Simulation summary

compound  space group  case  functional  remark  result
Cd2Ge2As3P  C2  conduction electrons  HSE06+SOC  -  highest power factor over relaxation time (300 K) 0.94 ×10¹⁰ W/(m K² s); highest power factor over relaxation time (600 K) 2.7 ×10¹⁰ W/(m K² s); highest power factor over relaxation time (900 K) 11 ×10¹⁰ W/(m K² s)
AgAs2  P2_1/c  conduction electrons  r2SCAN+SOC  The undoped crystal's own electrons and holes change the coefficient by 10 μV/K or more up to 10¹⁸ per cm³ at 600 K and up to 10¹⁹ at 900 K, and the second set's often at heavier doping and lower temperature too. Those values hang on the gap, and on giving electrons and holes the same relaxation time. r2SCAN usually makes a gap too narrow. HSE06 gives these bands a gap of 0.95 eV  highest power factor over relaxation time (with a coefficient of at least 100 microvolt per K, 300 K) 20 ×10¹⁰ W/(m K² s)
Sc2CaO4  Fd-3m  conduction electrons  HSE06+SOC  -  highest power factor over relaxation time (300 K) 7.6 ×10¹⁰ W/(m K² s); highest power factor over relaxation time (600 K) 21 ×10¹⁰ W/(m K² s); highest power factor over relaxation time (900 K) 38 ×10¹⁰ W/(m K² s)
Sr2ZnHfS5  Cmc21  electrons  r2SCAN+SOC  -  highest power factor over relaxation time (300 K) 7.3 ×10¹⁰ W/(m K² s); highest power factor over relaxation time (600 K) 16 ×10¹⁰ W/(m K² s); highest power factor over relaxation time (900 K) 23 ×10¹⁰ W/(m K² s)
cotunnite-type PbF2  -  conduction electrons  r2SCAN+SOC  -  highest power factor over relaxation time (300 K) 16 ×10¹⁰ W/(m K² s); highest power factor over relaxation time (600 K) 42 ×10¹⁰ W/(m K² s); highest power factor over relaxation time (900 K) 59 ×10¹⁰ W/(m K² s)
Mg3BN3  P4/mmm  conduction electrons  r2SCAN+SOC  The undoped crystal's own electrons and holes change the coefficient by 10 μV/K or more up to 10¹⁸ per cm³ at 600 K and up to 10¹⁹ at 900 K, and the second set's often at heavier doping and lower temperature too. Those values hang on the gap, and on giving electrons and holes the same relaxation time. r2SCAN usually makes a gap too narrow. HSE06 gives these bands a gap of 1.26 eV  highest power factor over relaxation time (300 K) 2.4 ×10¹⁰ W/(m K² s); highest power factor over relaxation time (600 K) 6.7 ×10¹⁰ W/(m K² s); highest power factor over relaxation time (900 K) 12 ×10¹⁰ W/(m K² s)
Zr2O(AsO4)2  C2/m  holes  HSE06+SOC  -  highest power factor over relaxation time (300 K) 9.5 ×10¹⁰ W/(m K² s); highest power factor over relaxation time (600 K) 18 ×10¹⁰ W/(m K² s); highest power factor over relaxation time (900 K) 20 ×10¹⁰ W/(m K² s)
K2Cu2GeS4  P2/c  holes  r2SCAN+SOC  -  highest power factor over relaxation time (600 K) 18 ×10¹⁰ W/(m K² s)
AlAgSiSe4  I-4  hole transport  r2SCAN+SOC  -  highest power factor over relaxation time (300 K) 18 ×10¹⁰ W/(m K² s); highest power factor over relaxation time (600 K) 36 ×10¹⁰ W/(m K² s); highest power factor over relaxation time (900 K) 44 ×10¹⁰ W/(m K² s)
LaCaNS  R3m  hole transport  HSE06+SOC  -  highest power factor over relaxation time (300 K) 31 ×10¹⁰ W/(m K² s); highest power factor over relaxation time (600 K) 51 ×10¹⁰ W/(m K² s); highest power factor over relaxation time (900 K) 56 ×10¹⁰ W/(m K² s)
Nb2ZnBa3O9  P-3m1  hole transport  r2SCAN+SOC  -  highest power factor over relaxation time (300 K) 46 ×10¹⁰ W/(m K² s); highest power factor over relaxation time (600 K) 82 ×10¹⁰ W/(m K² s); highest power factor over relaxation time (900 K) 89 ×10¹⁰ W/(m K² s)
La2SrS2F4  I4/mmm  hole transport  HSE06+SOC  -  highest power factor over relaxation time (300 K) 8.9 ×10¹⁰ W/(m K² s); highest power factor over relaxation time (600 K) 20 ×10¹⁰ W/(m K² s); highest power factor over relaxation time (900 K) 42 ×10¹⁰ W/(m K² s)
CdMgSi2As4  I-4  conduction electrons  HSE06+SOC  -  highest power factor over relaxation time (300 K) 12 ×10¹⁰ W/(m K² s); highest power factor over relaxation time (600 K) 41 ×10¹⁰ W/(m K² s); highest power factor over relaxation time (900 K) 78 ×10¹⁰ W/(m K² s)
BiAsSe3  P2_1/m  conduction electrons  r2SCAN+SOC  The undoped crystal's own electrons and holes change the coefficient by 10 μV/K or more up to 10¹⁹ per cm³ at 600 K and up to 10²⁰ at 900 K, and the second set's often at heavier doping and lower temperature too. Those values hang on the gap, and on giving electrons and holes the same relaxation time. r2SCAN usually makes a gap too narrow. HSE06 gives these bands a gap of 0.67 eV  highest power factor over relaxation time (300 K) 4.5 ×10¹⁰ W/(m K² s); highest power factor over relaxation time (600 K) 14 ×10¹⁰ W/(m K² s); highest power factor over relaxation time (900 K) 26 ×10¹⁰ W/(m K² s)
SnCd2GeP4  I-4  conduction electrons  r2SCAN+SOC  -  highest power factor over relaxation time (300 K) 2.8 ×10¹⁰ W/(m K² s); highest power factor over relaxation time (600 K) 17 ×10¹⁰ W/(m K² s); highest power factor over relaxation time (900 K) 43 ×10¹⁰ W/(m K² s)
chalcopyrite SnBeAs2  -  hole transport  r2SCAN+SOC  The undoped crystal's own electrons and holes change the coefficient by 10 μV/K or more up to 10¹⁸ per cm³ at 900 K, and the second set's often at heavier doping and lower temperature too. Those values hang on the gap, and on giving electrons and holes the same relaxation time. r2SCAN usually makes a gap too narrow. HSE06 gives these bands a gap of 1.22 eV  highest power factor over relaxation time (300 K) 7.7 ×10¹⁰ W/(m K² s); highest power factor over relaxation time (600 K) 28 ×10¹⁰ W/(m K² s); highest power factor over relaxation time (900 K) 56 ×10¹⁰ W/(m K² s)